Simulation summary

Task: estimate the optPBE-vdW result for MgHfIrZn (space group F-43m) (in the MgTiIrZn lattice).
Answer: lowest zone-centre optic mode frequency (negative when imaginary) 125.6 cm-1

Task: estimate the DFT (PBEsol) result for Ti8CN (space group Fm-3m).
Answer: lowest zone-centre optic mode frequency (negative when imaginary) 87.90 cm-1

Q: What does DFT-LDA give for LiYNiSi (space group F-43m) (in the LiYPdSi lattice)?
A: The lowest zone-centre optic mode frequency (negative when imaginary) is 129.9 cm-1.

Task: estimate the DFT (PBEsol) result for lanthanum monosilicate (La2SiO5) (space group I41/amd).
Answer: lowest zone-centre optic mode frequency (negative when imaginary) -55.35 cm-1, ⟨ε_∞⟩ 3.591, static refractive index n(0) averaged over directions 1.895 and Δn (n_e − n_o) -0.060
When La2SiO5 (P21/c) is measured, the refractive index is 1.855 (at 589 nm, middle principal value).

Q: What does PET-MAD-S 1.6 (machine-learned potential) give for FeSi-type RuSi (space group P213) (-1% biaxial strain in the (111) plane)?
A: The lowest zone-centre optic mode frequency (negative when imaginary) is 133.6 cm-1.

Q: What does PET-OMAD-S (machine-learned potential) give for HfNb3P2 (space group I4mm)?
A: The lowest zone-centre optic mode frequency (negative when imaginary) is 95.85 cm-1.

Task: estimate the DFT (PBEsol) result for A15 Nb3Au (under biaxial strain of +1% in the (110) plane, other dimensions fixed).
Answer: lowest zone-centre optic mode frequency (negative when imaginary) 79.25 cm-1

Task: estimate the SevenNet-0 (machine-learned potential) result for Ba2InAsO6 (space group Fm-3m).
Answer: lowest zone-centre optic mode frequency (negative when imaginary) 103.2 cm-1

Q: What does DFT (PBEsol) give for zinc monoxide (ZnO) (space group P63/m)?
A: The lowest zone-centre optic mode frequency (negative when imaginary) is 74.47 cm-1, the lattice thermal conductivity at room temperature, averaged over x, y and z is 11.16 W/m-K, the lattice thermal conductivity perpendicular to the c axis at room temperature is 8.519 W/m-K, the c-axis κ_lat at room temperature is 16.45 W/m-K and the average lattice thermal conductivity of the isotopically pure crystal at room temperature is 11.50 W/m-K.
Experimentally, ZnO (P63mc) has a thermal conductivity of 54 W/(m K) (single crystal, along c, 300 K). Experimentally, ZnO (hexagonal, P63mc) has a thermal conductivity of 54 W/(m K) (300 K, mean over crystal axes). Experimentally, ZnO (wurtzite, P63mc) has a thermal conductivity of 60 W/(m K) (in the basal plane).

Task: estimate the DFT (PBEsol) result for Zr2InN (space group R3m).
Answer: lowest zone-centre optic mode frequency (negative when imaginary) 84.99 cm-1

Q: What does MEAM (force field) give for Mn5Co (space group P-62m)?
A: The lowest zone-centre optic mode frequency (negative when imaginary) is 118.2 cm-1.

Q: What does DFT (PBEsol) give for InGa4PAs4 (space group R3m) (at 2 GPa)?
A: The lowest zone-centre optic mode frequency (negative when imaginary) is 35.11 cm-1.

Q: What does DFT-LDA give for FeCo2Pb (space group Fm-3m)?
A: The lowest zone-centre optic mode frequency (negative when imaginary) is 148.2 cm-1.

Task: estimate the r2SCAN meta-GGA result for Zn5S3Te2 (space group C2) (-1.5% uniaxial strain parallel to [010]).
Answer: lowest zone-centre optic mode frequency (negative when imaginary) 76.18 cm-1

Q: What does HSE06 hybrid DFT give for InSc3N2As2 (space group P3m1)?
A: The lowest zone-centre optic mode frequency (negative when imaginary) is 20.03 cm-1.

Q: What does DFT (PBEsol) give for GeSi11C2 (space group R3m) (-0.8% uniaxial strain along [0001])?
A: The lowest zone-centre optic mode frequency (negative when imaginary) is 56.44 cm-1.

Task: estimate the HSE12s result for strontium carbonate (SrCO3) (space group R3m) (+1% uniaxial strain parallel to [1-100]).
Answer: lowest zone-centre optic mode frequency (negative when imaginary) 94.66 cm-1

Q: What does r2SCAN+rVV10 give for PtAs2O2 (space group R-3m) (at 3 GPa)?
A: The lowest zone-centre optic mode frequency (negative when imaginary) is 23.75 cm-1.

Q: What does DFT (PBEsol) give for CaC2-type barium dioxide (+0.75% uniaxial strain parallel to [001])?
A: The lowest zone-centre optic mode frequency (negative when imaginary) is 160.4 cm-1, the ⟨ε_∞⟩ is 3.659, the static refractive index n(0) averaged over directions is 1.913 and the Δn (n_e − n_o) is 0.053.
In experiments on unstrained BaO2 (I4/mmm), the refractive index is 1.775 (at 589 nm, middle principal value).

Task: estimate the optB88-vdW result for K2LiP (space group R3m) (remark: doubtful: it relaxed to a cell whose proportions differ from the given one's by over 8%).
Answer: lowest zone-centre optic mode frequency (negative when imaginary) 123.2 cm-1

Q: What does HSE06 hybrid DFT give for Ti2ZnN MAX phase?
A: The lowest zone-centre optic mode frequency (negative when imaginary) is 86.45 cm-1.

Q: What does DFT (PBEsol) give for Ba5Sb2OSe (space group P4/mmm)?
A: The lowest zone-centre optic mode frequency (negative when imaginary) is -90.09 cm-1.

Q: What does HISS give for Hf2Sn (space group I4/mmm)?
A: The lowest zone-centre optic mode frequency (negative when imaginary) is 146.7 cm-1.

Q: What does DFT (PBEsol) give for VAlO2 (space group R-3m)?
A: The lowest zone-centre optic mode frequency (negative when imaginary) is 166.3 cm-1.

Q: What does HSE06 hybrid DFT give for RuIr2Si2 (space group P-3m1)?
A: The lowest zone-centre optic mode frequency (negative when imaginary) is 135.9 cm-1.

Task: estimate the HSE06 hybrid DFT result for PtNiSi (space group P3m1).
Answer: lowest zone-centre optic mode frequency (negative when imaginary) 100.6 cm-1

Task: estimate the HSE06 hybrid DFT result for BeZn3Se2Te2 (space group Pmm2).
Answer: lowest zone-centre optic mode frequency (negative when imaginary) 51.02 cm-1

Task: estimate the r2SCAN meta-GGA result for TiNb2Rh3 (space group P4/mmm).
Answer: lowest zone-centre optic mode frequency (negative when imaginary) 82.07 cm-1

Task: estimate the HSE06 hybrid DFT result for Mn2PtGe (space group P4/mmm) (-3.6% uniaxial strain along [100], other dimensions held).
Answer: lowest zone-centre optic mode frequency (negative when imaginary) 94.17 cm-1

Task: estimate the PET-OMat-S (machine-learned potential) result for MnPtCu2 (space group I4/mmm) (+4.5% uniaxial strain along [110], other dimensions held).
Answer: lowest zone-centre optic mode frequency (negative when imaginary) 124.0 cm-1

Q: What does r2SCAN meta-GGA give for Sn3InO (space group Pm-3m)?
A: The lowest zone-centre optic mode frequency (negative when imaginary) is -211.4 cm-1.

Task: estimate the PET-MAD-S 1.6 (machine-learned potential) result for NaIF (space group I4/mmm).
Answer: lowest zone-centre optic mode frequency (negative when imaginary) -106.2 cm-1